* zinc-blende CdSe in F-43m, N on Se's site, in the growth that favours it most: r²SCAN+rVV10 with HSE06 band edges (remark: further charges may be stable) energy of formation for net charge +3 with the electron chemical potential at the VBM 4.15 eV, energy of formation for net charge +2 with the electron chemical potential at the VBM 3.86 eV, energy of formation for net charge +1 with the electron chemical potential at the VBM 3.98 eV, energy of formation for net charge 0 with the electron chemical potential at the VBM 3.68 eV, energy of formation for net charge -1 with the electron chemical potential at the VBM 3.80 eV
* In2Li2SiSe6 in Cc, silicon antisite on the indium site (Si_In), at (0.02, 0.4, 0.31) on Wyckoff site 4a, growth optimized to form this defect: r²SCAN+rVV10 with HSE06 band edges (remark: further charges may be stable) energy of formation for net charge +1 with the electron chemical potential at the VBM -0.94 eV, energy of formation for net charge -1 with the electron chemical potential at the VBM 3.64 eV
* MgS in F-43m, aluminum atom occupying a magnesium lattice site (Al_Mg), Δμ at the growth limit of lowest defect ΔHf: r²SCAN with HSE06 band edges (remark: further charges may be stable) energy of formation for net charge +1 with the electron chemical potential at the VBM -2.78 eV, energy of formation for net charge -1 with the electron chemical potential at the VBM 5.86 eV
* wurtzite CdTe in P63mc, N on Te's site, in the growth that favours it most: r²SCAN+rVV10 with HSE06 band edges energy of formation for net charge 0 with the electron chemical potential at the VBM 3.58 eV, energy of formation for net charge -1 with the electron chemical potential at the VBM 3.65 eV
* CdAg2O4 in I41/a, native cadmium interstitial (Cd_i), reservoirs: phases into which the host would decompose: r²SCAN with HSE06 band edges (remark: further charges may be stable) energy of formation for net charge 0 with the electron chemical potential at the VBM 3.73 eV
* hexagonal delafossite CuYO2, magnesium atom occupying a copper lattice site (Mg_Cu), Δμ at the growth limit of lowest defect ΔHf: r²SCAN with HSE06 band edges energy of formation for net charge +1 with the electron chemical potential at the VBM 0.94 eV, energy of formation for net charge 0 with the electron chemical potential at the VBM 3.45 eV, energy of formation for net charge -1 with the electron chemical potential at the VBM 6.05 eV, energy of formation for net charge -2 with the electron chemical potential at the VBM 9.67 eV, energy of formation for net charge -3 with the electron chemical potential at the VBM 12.91 eV
* InScCu2O4 in P-3m1, zirconium atom occupying a scandium lattice site (Zr_Sc), Δμ at the growth limit of lowest defect ΔHf: r²SCAN with HSE06 band edges (remark: further charges may be stable) energy of formation for net charge 0 with the electron chemical potential at the VBM 1.73 eV
* diamond cubic Si, substitutional erbium atom (Er_Si), Δμ at the growth limit of lowest defect ΔHf: r²SCAN with HSE06 band edges energy of formation for net charge 0 with the electron chemical potential at the VBM 4.10 eV, energy of formation for net charge -1 with the electron chemical potential at the VBM 4.85 eV
* YZnAsO in P4/nmm, N on O's site, in the growth that favours it most: r²SCAN with HSE06 band edges energy of formation for net charge -1 with the electron chemical potential at the VBM 1.18 eV
* CaBiO4CF in Pcca, fluorine antisite on the oxygen site (F_O), Wyckoff 4d, x = 0.25, y = 0, z = 0.0, most favourable chemical potentials for this defect: r²SCAN with HSE06 band edges (remark: The perfect crystal gains by a distortion that a defect or a carrier set off in another calculation, so it is probably unstable at 0 K, and these numbers are for the undistorted form) energy of formation for net charge +1 with the electron chemical potential at the VBM -2.32 eV, energy of formation for net charge -1 with the electron chemical potential at the VBM 5.31 eV
* Te2Se in P63mc, antimony atom occupying a selenium lattice site (Sb_Se), Δμ at the growth limit of lowest defect ΔHf: r²SCAN+rVV10 with HSE06 band edges (remark: further charges may be stable) energy of formation for net charge +1 with the electron chemical potential at the VBM 1.38 eV, energy of formation for net charge -1 with the electron chemical potential at the VBM 1.76 eV
* double perovskite ScSr2SbO6 in P21/c, antimony antisite on the scandium site (Sb_Sc), Δμ at the growth limit of lowest defect ΔHf: r²SCAN with HSE06 band edges (remark: further charges may be stable) energy of formation for net charge +2 with the electron chemical potential at the VBM -5.25 eV, energy of formation for net charge +1 with the electron chemical potential at the VBM -1.68 eV, energy of formation for net charge 0 with the electron chemical potential at the VBM 1.55 eV
* ZnCdSi2P4 in I-4, iron atom occupying a zinc lattice site (Fe_Zn), Δμ at the growth limit of lowest defect ΔHf: r²SCAN with HSE06 band edges energy of formation for net charge +2 with the electron chemical potential at the VBM 1.03 eV, energy of formation for net charge +1 with the electron chemical potential at the VBM 0.34 eV, energy of formation for net charge 0 with the electron chemical potential at the VBM 0.77 eV, energy of formation for net charge -1 with the electron chemical potential at the VBM 2.22 eV, energy of formation for net charge -2 with the electron chemical potential at the VBM 4.95 eV
* Mg3Te2Se in Cc, lithium atom occupying a magnesium lattice site (Li_Mg), at (0, 0.07, 0) on Wyckoff site 4a, growth optimized to form this defect: r²SCAN+rVV10 with HSE06 band edges (remark: further charges may be stable) energy of formation for net charge 0 with the electron chemical potential at the VBM 1.02 eV, energy of formation for net charge -1 with the electron chemical potential at the VBM 1.90 eV
* Cd3SiO5 in P4/nmm, native oxygen interstitial (O_i), Δμ at the growth limit of lowest defect ΔHf: r²SCAN with HSE06 band edges energy of formation for net charge +2 with the electron chemical potential at the VBM 0.90 eV, energy of formation for net charge +1 with the electron chemical potential at the VBM 0.47 eV, energy of formation for net charge 0 with the electron chemical potential at the VBM 1.67 eV, energy of formation for net charge -2 with the electron chemical potential at the VBM 6.71 eV
* Cu2La2O2TeS in P4mm, zirconium atom occupying a lanthanum lattice site (Zr_La), 1b lattice site, (x, y, z) = (0.5, 0.5, 0.27), growth limit where this defect forms most easily: r²SCAN with HSE06 band edges (remark: further charges may be stable) energy of formation for net charge 0 with the electron chemical potential at the VBM 2.06 eV
* reidite (ZrSiO4), vacant oxygen site (Va_O), Δμ at the growth limit of lowest defect ΔHf: r²SCAN with HSE06 band edges energy of formation for net charge +2 with the electron chemical potential at the VBM -5.92 eV, energy of formation for net charge +1 with the electron chemical potential at the VBM -1.88 eV, energy of formation for net charge 0 with the electron chemical potential at the VBM 1.61 eV, energy of formation for net charge -1 with the electron chemical potential at the VBM 6.89 eV, energy of formation for net charge -2 with the electron chemical potential at the VBM 12.86 eV
* wurtz-stannite ZnCu2SiS4, vacant sulfur site (Va_S), 4b lattice site, (x, y, z) = (0.24, 0.83, 0.87), growth limit where this defect forms most easily: r²SCAN with HSE06 band edges (remark: further charges may be stable) energy of formation for net charge +2 with the electron chemical potential at the VBM 1.50 eV, energy of formation for net charge +1 with the electron chemical potential at the VBM 2.33 eV, energy of formation for net charge 0 with the electron chemical potential at the VBM 2.34 eV, energy of formation for net charge -1 with the electron chemical potential at the VBM 3.88 eV, energy of formation for net charge -2 with the electron chemical potential at the VBM 5.92 eV
* Sr2ZnBiP in P21/m, P on Bi's site, in the growth that favours it most: r²SCAN+rVV10 with HSE06 band edges energy of formation for net charge 0 with the electron chemical potential at the VBM 0.49 eV
* AlInCu2Te4 in I-42m, vacant aluminum site (Va_Al), Δμ at the growth limit of lowest defect ΔHf: r²SCAN+rVV10 with HSE06 band edges energy of formation for net charge +1 with the electron chemical potential at the VBM 2.26 eV, energy of formation for net charge 0 with the electron chemical potential at the VBM 2.12 eV, energy of formation for net charge -1 with the electron chemical potential at the VBM 2.19 eV, energy of formation for net charge -2 with the electron chemical potential at the VBM 2.60 eV, energy of formation for net charge -3 with the electron chemical potential at the VBM 3.33 eV
* Al2Sr3P4 in C2/c, carbon atom occupying a phosphorus lattice site (C_P), 8f (0.16, 0.08, 0.58), growth conditions giving the lowest defect formation energy: r²SCAN with HSE06 band edges energy of formation for net charge +3 with the electron chemical potential at the VBM 1.89 eV, energy of formation for net charge +2 with the electron chemical potential at the VBM 1.66 eV, energy of formation for net charge 0 with the electron chemical potential at the VBM 2.20 eV, energy of formation for net charge -1 with the electron chemical potential at the VBM 2.78 eV
* half-Heusler GaPtTa, aluminum atom occupying a gallium lattice site (Al_Ga), Δμ at the growth limit of lowest defect ΔHf: r²SCAN with HSE06 band edges energy of formation for net charge 0 with the electron chemical potential at the VBM 0.07 eV
* NdKS2 in R-3m, native potassium interstitial (K_i), Δμ at the growth limit of lowest defect ΔHf: r²SCAN+rVV10 with HSE06 band edges energy of formation for net charge +1 with the electron chemical potential at the VBM -1.10 eV, energy of formation for net charge 0 with the electron chemical potential at the VBM 1.97 eV
* Ti2Tm2O7 in Fd-3m, native titanium interstitial (Ti_i), Δμ at the growth limit of lowest defect ΔHf: r²SCAN with HSE06 band edges energy of formation for net charge +4 with the electron chemical potential at the VBM -9.35 eV, energy of formation for net charge +3 with the electron chemical potential at the VBM -6.17 eV, energy of formation for net charge +2 with the electron chemical potential at the VBM -2.85 eV, energy of formation for net charge 0 with the electron chemical potential at the VBM 4.42 eV, energy of formation for net charge -1 with the electron chemical potential at the VBM 7.75 eV